Compound	Symmetry	Theory	Remark	Result
hexagonal SrIrGa₂	P6₃/mmc, No. 194	r2SCAN meta-GGA	-	cell volume (8 atoms) 173.9 Å³; volume per atom 21.74 Å³
orthorhombic tantalum trialuminide	Imm2, No. 44	SevenNet-l3i5 (machine-learned potential)	-	unit cell volume (8 atoms) 131.4 Å³
PbTi2SnO6	Amm2	r2SCAN+U	-	cell volume V (Z = 2) 269.2 Å³; volume per atom 13.46 Å³
LiTa2S4	P-3m1	PBE+D3(BJ)	-	volume of the unit cell (7 atoms) 115.8 Å³; volume per atom 16.54 Å³
tetragonal NaAg₄Cl₅	I4/mmm, No. 139	PET-MAD-S 1.6+D3(BJ) (machine-learned potential)	-	unit cell volume 421.4 Å³; number of formula units Z 2
rhombohedral CGe₂Si₇	R3m, No. 160	PET-OMat-S (machine-learned potential)	-	conventional cell volume (hexagonal axes) 567.4 Å³; number of atoms in the cell 30; volume per atom 18.91 Å³
wurtz-stannite AgCd2GaSe4	Pmn21	r2SCAN+rVV10	-	volume of the conventional unit cell (16 atoms) 423.2 Å³; volume per atom 26.45 Å³
tetragonal TiFeNiSi₂	I4̄m2, No. 119	HSE06 hybrid DFT	-	unit cell volume (10 atoms) 125.9 Å³
Pd10SeS	P-1	r2SCAN meta-GGA	-	volume of the conventional unit cell (12 atoms) 181.6 Å³
rhombohedral MgMnScO₄	R3m, No. 160	r2SCAN meta-GGA	-	unit cell volume (hexagonal axes, Z = 3) 236.0 Å³
AuIn5	C2/m	r2SCAN meta-GGA	-	unit cell volume (Z = 2) 301.4 Å³; volume per atom 25.12 Å³
orthorhombic HfTi₂AlC₄	Pmmm, No. 47	r2SCAN meta-GGA	-	unit cell volume (8 atoms) 85.63 Å³; volume per atom 10.70 Å³
monoclinic Ni₃RuSb₃	Cc, No. 9	r2SCAN+rVV10	-	conventional cell volume (Z = 4) 453.9 Å³
rhombohedral SbB₅N₆	R32, No. 155	PBE+D3(BJ)	-	conventional cell volume (hexagonal axes, Z = 3) 371.5 Å³; volume per atom 10.32 Å³
tetragonal RbK₂AuSi₄	P4̄m2, No. 115	r2SCAN+rVV10	-	unit-cell volume (8 atoms) 242.6 Å³
MnSi2	I4/mcm	r2SCAN meta-GGA	-	unit cell volume 147.1 Å³; number of atoms in the cell 12; volume per atom 12.26 Å³
orthorhombic PrTeSe₂	Cmcm, No. 63	r2SCAN+D4	-	conventional cell volume 436.6 Å³; number of atoms in the cell 16
trigonal CdMgSSe	P3m1, No. 156	DFT (PBEsol)	-	volume of the unit cell 101.3 Å³; number of formula units Z 1
orthorhombic TaCuAl₂	Fmmm, No. 69	EAM (force field)	doubtful: it relaxed to a cell whose proportions differ from the given one's by over 8%	unit cell volume 246.9 Å³; number of atoms in the cell 16; volume per atom 15.43 Å³
monoclinic Ba₂LaTaO₆	C2/m, No. 12	DFT (PBEsol)	-	conventional cell volume 317.0 Å³; number of formula units Z 2
orthorhombic Ag₃Au₅Al₆	Amm2, No. 38	SevenNet-0 (machine-learned potential)	-	volume of the conventional unit cell 475.6 Å³; number of formula units Z 2; volume per atom 16.98 Å³
orthorhombic RbLiCeO₃	Cmcm, No. 63	r2SCAN meta-GGA	-	conventional cell volume (Z = 4) 392.6 Å³
rhombohedral Sn₄SeSO₆	R3m, No. 160	r2SCAN meta-GGA	-	unit-cell volume (hexagonal axes, Z = 3) 605.9 Å³
hexagonal PtZn	P6₃/mmc, No. 194	PET-MAD-S 1.6 (machine-learned potential)	-	unit cell volume 65.97 Å³; number of formula units Z 2
L12 TaCo₃	Pm3̄m, No. 221	r2SCAN meta-GGA	-	volume of the unit cell (Z = 1) 46.74 Å³
Al2PI3	I-42d	r2SCAN meta-GGA	-	unit cell volume 3132 Å³; number of atoms in the cell 96
CaAu2Al4Si	P4/nmm	r2SCAN meta-GGA	-	volume of the unit cell 300.8 Å³; number of formula units Z 2; volume per atom 18.80 Å³
tetragonal Ti₄GaGe₃Sb₃Te	P4̄m2, No. 115	DFT (PBEsol)	-	conventional cell volume 442.8 Å³; number of atoms in the cell 24
tetragonal Ti₂VZn	P4/mmm, No. 123	rVV10	-	unit cell volume 62.37 Å³; number of formula units Z 1
rhombohedral In₂Al₅Sb₇	R3m, No. 160	DFT (PBEsol)	-	unit-cell volume (hexagonal axes) 1288 Å³; number of formula units Z 3
KTlO2	R-3m	SCAN+rVV10	-	unit cell volume (hexagonal axes, Z = 3) 186.3 Å³; volume per atom 15.52 Å³
monoclinic Cs₃KAu₂As₂	Pm, No. 6	r2SCAN+rVV10	-	conventional cell volume 272.5 Å³; number of atoms in the cell 8